We ran HSE06+D3(BJ) on sodium hexabromoplatinate(IV) (Na2PtBr6) [R-3, rhombohedral] and found that its unit cell volume (hexagonal axes) is 715.0 Å³ and its number of formula units Z is 3.
We ran DFT (LDA) on InAlP2 [P-4m2, tetragonal] and found that its cell volume is 88.88 Å³ and its number of formula units Z is 1.
We ran DFT-r2SCAN on LiCu3Si [P4/nmm, tetragonal] and found that its unit cell volume is 230.8 Å³, its number of formula units Z is 4 and its volume per atom is 11.54 Å³.
When CaCdO2 [P4/mmm, tetragonal] is calculated with DFT-PBE, the cell volume V is 59.52 Å³ and the number of formula units Z is 1.